Within DFT-PBE, PuSnAsP (P4/nmm, tetragonal) is found to have a cell volume (Z = 2) of 193.2 Å³. Ce₂OsIr₃ (P6₃/mmc, hexagonal) was studied in DFT-PBE, where its cell volume equals 221.3 Å³ and its number of atoms in the cell equals 12. Within DFT-PBE, B2 FeCo is found to have a cell volume (2 atoms) of 23.02 Å³. Within DFT-r2SCAN, TiAg₂Al (P4/mmm, tetragonal) is found to have a cell volume (Z = 1) of 66.47 Å³ and a volume per atom of 16.62 Å³. YAgSe₂ (Pmm2, orthorhombic) was studied in DFT-PBEsol, where its cell volume (Z = 1) equals 90.20 Å³ and its volume per atom equals 22.55 Å³. NaYCrO₄ (Pbcm, orthorhombic) was studied in PBE+U, where its cell volume equals 345.8 Å³ and its number of atoms in the cell equals 28. Within SevenNet-l3i5 (machine-learned potential), Li5NbO5 (C2/m) is found to have a cell volume of 222.8 Å³, a number of formula units Z of 2 and a volume per atom of 10.13 Å³. Within DFT-r2SCAN, ZnZr2N (R-3m) is found to have a cell volume (hexagonal axes) of 192.9 Å³ and a number of atoms in the cell of 12. Within DFT-HSE06, SrCaCr₂O₈ (I-4m2, tetragonal) is found to have a cell volume of 351.8 Å³ and a number of formula units Z of 2. D024 TiPd₃ was studied in DFT-PBE, where its cell volume (16 atoms) equals 241.6 Å³. Within WC, Nb₄CN₃ (P3m1, trigonal) is found to have a cell volume of 105.5 Å³ and a number of formula units Z of 1. Within DFT-PBEsol, fluorite-type Al₂Cu is found to have a cell volume of 188.1 Å³ and a number of formula units Z of 4. ScAu₂O₄ (I4₁/a, tetragonal) was studied in DFT-PBEsol, where its cell volume equals 326.6 Å³ and its number of formula units Z equals 4. Within DFT-PBE, α-Sn (Fd-3m, cubic) is found to have a cell volume (8 atoms) of 295.4 Å³. Within DFT-r2SCAN, TlMgVO₄ (F-43m, cubic) is found to have a cell volume (Z = 4) of 573.4 Å³. Within DFT-r2SCAN, Pd4Au5Zn (P4/mmm) is found to have a cell volume of 160.4 Å³ and a number of atoms in the cell of 10. CuAlSn₂P₄ (I-4, tetragonal) was studied in r2SCAN+rVV10, where its cell volume equals 349.3 Å³ and its number of formula units Z equals 2. PbHg₄S₅ (I4/mmm, tetragonal) was studied in vdW-DF, where its cell volume (Z = 2) equals 485.3 Å³. Within DFT-PBEsol, Hf₆C (P-31m, trigonal) is found to have a cell volume (7 atoms) of 136.8 Å³ and a volume per atom of 19.55 Å³. CaGd2NdSi8 (P-4m2) was studied in PBE+U, where its cell volume equals 243.5 Å³, its number of atoms in the cell equals 12 and its volume per atom equals 20.29 Å³. Within DFT-r2SCAN, AgAlSnSe₄ (I-4, tetragonal) is found to have a cell volume (Z = 2) of 384.3 Å³. Within r2SCAN+rVV10, Mg₃Ir₂Ag (P4/mmm, tetragonal) is found to have a cell volume of 93.06 Å³ and a number of formula units Z of 1. NiSiSb (P21/c) was studied in DFT-r2SCAN, where its cell volume (12 atoms) equals 205.0 Å³. Be₃Ga₂Si₆O₁₈ (C222, orthorhombic) was studied in DFT-r2SCAN, where its cell volume (Z = 2) equals 745.9 Å³.